DFT results

## (0001) ilmenite NiTiO3 surface (R-3, No. 148), outermost layer Ni, subsurface 3 O
r2SCAN+U results
magnetic moment within the atomic spheres of the uppermost Ni atoms: 1.59 μB

## spinel ZnFeCrO4 (Imma, No. 74)
r2SCAN+U results
stiffness coefficient c11: 309 GPa
stiffness coefficient c12: 112 GPa
stiffness coefficient c13: 152 GPa
stiffness coefficient c22: 319 GPa
stiffness coefficient c23: 151 GPa
stiffness coefficient c33: 263 GPa